- Ga8 Mn4 Sc1 (space group I4/mmm): r2SCAN ω<sub>p</sub> 3.85 eV, RMS Fermi velocity 4.33 ×10⁵ m/s, figure of merit ρ<sub>0λ</sub> 16.4 ×10⁻¹⁶ Ω m², lowest Drude plasma frequency 3.73 eV, ω<sub>p</sub>,max 3.90 eV, product of bulk resistivity and mean free path (ρ<sub>0λ</sub>) along the optimal axis 15.9 ×10⁻¹⁶ Ω m²
- AgAuSn3 (space group C2/c): r2SCAN ω<sub>p</sub> 3.92 eV, RMS Fermi velocity 6.54 ×10⁵ m/s, figure of merit ρ<sub>0λ</sub> 22.4 ×10⁻¹⁶ Ω m², lowest Drude plasma frequency 3.60 eV, ω<sub>p</sub>,max 4.44 eV, product of bulk resistivity and mean free path (ρ<sub>0λ</sub>) along the optimal axis 18.4 ×10⁻¹⁶ Ω m²
- Cu3 Mn3 O16 Te2 (space group Cm): r²SCAN+U ω<sub>p</sub> 0.87 eV, RMS Fermi velocity 1.52 ×10⁵ m/s, figure of merit ρ<sub>0λ</sub> 104 ×10⁻¹⁶ Ω m², lowest Drude plasma frequency 0.28 eV, ω<sub>p</sub>,max 1.37 eV, product of bulk resistivity and mean free path (ρ<sub>0λ</sub>) along the optimal axis 45.3 ×10⁻¹⁶ Ω m²
- Ta2AuZn (space group Cmm2): r2SCAN ω<sub>p</sub> 5.34 eV, RMS Fermi velocity 5.56 ×10⁵ m/s, figure of merit ρ<sub>0λ</sub> 10.8 ×10⁻¹⁶ Ω m², lowest Drude plasma frequency 4.46 eV, ω<sub>p</sub>,max 5.77 eV, product of bulk resistivity and mean free path (ρ<sub>0λ</sub>) along the optimal axis 8.87 ×10⁻¹⁶ Ω m²
- As3 Pd6 Sr2 (space group P-62m): r2SCAN ω<sub>p</sub> 2.71 eV, RMS Fermi velocity 4.94 ×10⁵ m/s, figure of merit ρ<sub>0λ</sub> 34.1 ×10⁻¹⁶ Ω m², lowest Drude plasma frequency 2.51 eV, ω<sub>p</sub>,max 3.06 eV, product of bulk resistivity and mean free path (ρ<sub>0λ</sub>) along the optimal axis 24.1 ×10⁻¹⁶ Ω m²
- Ag1 Pd2 Y4 (space group R-3m): r2SCAN ω<sub>p</sub> 3.71 eV, RMS Fermi velocity 4.53 ×10⁵ m/s, figure of merit ρ<sub>0λ</sub> 16.9 ×10⁻¹⁶ Ω m², lowest Drude plasma frequency 3.63 eV, ω<sub>p</sub>,max 3.86 eV, product of bulk resistivity and mean free path (ρ<sub>0λ</sub>) along the optimal axis 15.4 ×10⁻¹⁶ Ω m²
- Mn4 P2 Y1 (space group P4<sub>2</sub>/mnm): r2SCAN ω<sub>p</sub> 1.98 eV, RMS Fermi velocity 1.85 ×10⁵ m/s, figure of merit ρ<sub>0λ</sub> 25.3 ×10⁻¹⁶ Ω m², lowest Drude plasma frequency 1.78 eV, ω<sub>p</sub>,max 2.07 eV, product of bulk resistivity and mean free path (ρ<sub>0λ</sub>) along the optimal axis 22.8 ×10⁻¹⁶ Ω m²
- S11 Y8 (space group Cmcm): r2SCAN ω<sub>p</sub> 2.14 eV, RMS Fermi velocity 5.52 ×10⁵ m/s, figure of merit ρ<sub>0λ</sub> 65.0 ×10⁻¹⁶ Ω m², lowest Drude plasma frequency 0.73 eV, ω<sub>p</sub>,max 3.38 eV, product of bulk resistivity and mean free path (ρ<sub>0λ</sub>) along the optimal axis 26.4 ×10⁻¹⁶ Ω m²
- C1 Cr1 Ga1 V1 (space group P-3m1): r2SCAN ω<sub>p</sub> 1.90 eV, RMS Fermi velocity 1.76 ×10⁵ m/s, figure of merit ρ<sub>0λ</sub> 26.5 ×10⁻¹⁶ Ω m², lowest Drude plasma frequency 1.08 eV, ω<sub>p</sub>,max 2.20 eV, product of bulk resistivity and mean free path (ρ<sub>0λ</sub>) along the optimal axis 20.0 ×10⁻¹⁶ Ω m²
- Al5 Cu1 Pd6 (space group Immm): r2SCAN ω<sub>p</sub> 7.03 eV, RMS Fermi velocity 8.90 ×10⁵ m/s, figure of merit ρ<sub>0λ</sub> 9.23 ×10⁻¹⁶ Ω m², lowest Drude plasma frequency 6.73 eV, ω<sub>p</sub>,max 7.44 eV, product of bulk resistivity and mean free path (ρ<sub>0λ</sub>) along the optimal axis 8.43 ×10⁻¹⁶ Ω m²
- HfZr6Zn2 (space group P-1): r2SCAN ω<sub>p</sub> 2.44 eV, RMS Fermi velocity 2.14 ×10⁵ m/s, figure of merit ρ<sub>0λ</sub> 19.3 ×10⁻¹⁶ Ω m², lowest Drude plasma frequency 2.24 eV, ω<sub>p</sub>,max 2.69 eV, product of bulk resistivity and mean free path (ρ<sub>0λ</sub>) along the optimal axis 16.1 ×10⁻¹⁶ Ω m²
- Ga6 Mn1 Sm2 (space group Fm-3m): r2SCAN ω<sub>p</sub> 4.37 eV, RMS Fermi velocity 7.35 ×10⁵ m/s, figure of merit ρ<sub>0λ</sub> 20.0 ×10⁻¹⁶ Ω m², charge-current spin polarization P<sub>j</sub> -19 %